Computed values

At the r2SCAN's bands fitted to HSE06's (with spin-orbit coupling) level, Cd₃ZnTe₄ in I4̄2m (temperature: 300, bands: hse06, carriers: electrons, doping: 19) shows an input bandgap (HSE06+SOC) of 1.43 eV. According to r2SCAN's bands fitted to HSE06's (with spin-orbit coupling), KTaN2 in Pna21 (temperature: 300, bands: hse06, carriers: holes, doping: 19) has an input bandgap (HSE06+SOC) of 3.44 eV.